PdGa (Pm-3m)
functional: r²SCAN
unit cell volume (Z = 1): 29.18 Å³

Zr$_3$TiPt$_4$Pd$_8$ (I4/mmm)
functional: HSE06
cell volume: 501.0 Å³
number of formula units Z: 2

Sr$_8$Cr$_3$RuO$_{16}$ (I422)
functional: r²SCAN+U
conventional cell volume: 739.8 Å³
number of formula units Z: 2

Li$_3$ReH$_6$ (Cmc2$_1$)
functional: r²SCAN
unit cell volume (40 atoms): 310.8 Å³